Calculated properties

## Ni3InGa2 (P6/mmm), spin-orbit: if heavy
r2SCAN results
phonon-limited resistivity at 300 K along the best direction: 3.74 μΩ cm
ratio of the highest to the lowest resistivity by direction: 7.40
phonon-limited resistivity at 77 K by Ziman's formula in r2SCAN, with any correction for spin-orbit coupling: 1.40 μΩ cm
rise of the phonon-limited resistivity with temperature at 300 K in r2SCAN, with any correction for spin-orbit coupling: 0.361 % per K
Drude lifetime of the electrons at 300 K in r2SCAN, with any correction for spin-orbit coupling: 18.3 fs
plasma energy in r2SCAN, with any correction for spin-orbit coupling: 5.51 eV

## C15 dysprosium dialuminide
PBEsol results
phonon-limited resistivity at 300 K along the best direction: 46.62 μΩ cm
ratio of the highest to the lowest resistivity by direction: 1.00
phonon-limited resistivity at 77 K by Ziman's formula: 6.63 μΩ cm
rise of the phonon-limited resistivity with temperature at 300 K: 0.373 % per K
Drude lifetime of the electrons at 300 K: 8.4 fs
plasma energy in PBEsol: 3.53 eV

## SrAu2Sb2 (P2_1/m)
PBEsol results
phonon-limited resistivity at 300 K along the best direction: 32.18 μΩ cm
ratio of the highest to the lowest resistivity by direction: 3.13
phonon-limited resistivity at 77 K by Ziman's formula: 9.71 μΩ cm
rise of the phonon-limited resistivity with temperature at 300 K: 0.340 % per K
Drude lifetime of the electrons at 300 K: 7.9 fs
plasma energy in PBEsol: 3.79 eV